{"compound": "R3̄m YOF (011̄2)/Im3̄m Fe (110)", "method": "r2SCAN+rVV10", "remark": "this method missed its lab check", "static permittivity of the film's bulk crystal along the normal": 12.1, "electronic permittivity of the film's bulk crystal along the normal": 3.31}